Calculated properties

PBEsol gives tetragonal iron aluminum oxide (FeAlO₄) (space group I4₁md) a cell volume (Z = 4) of 213.3 Å³.

PBEsol predicts that hcp aluminum has a cell volume (2 atoms) of 32.61 Å³.

HSE06 gives tetragonal Cr-Pt-Pd compound CrPt₂Pd (space group P4/mmm) a cell volume (4 atoms) of 59.48 Å³ and a volume per atom of 14.87 Å³.

AM05 predicts that cubic Fe-Ir compound FeIr₇ (space group Fm-3m) (remark: not the ground state) has a cell volume (Z = 4) of 439.1 Å³.

MACE-MPA-0 (machine-learned potential) gives orthorhombic Co-Pt-Cu compound Co₂PtCu₂ (space group Immm) a cell volume (10 atoms) of 124.1 Å³.

LDA gives Ge3Si (space group Pmma) a cell volume of 169.5 Å³, a number of formula units Z of 2 and a volume per atom of 21.19 Å³.

rev-vdW-DF2 predicts that triclinic C₂₈H₁₄Cl₂N₄ (space group P-1) has a cell volume of 517.8 Å³ and a number of atoms in the cell of 48.

r2SCAN gives V6Ni16Si7 (space group Fm-3m) a cell volume (Z = 4) of 1329 Å³.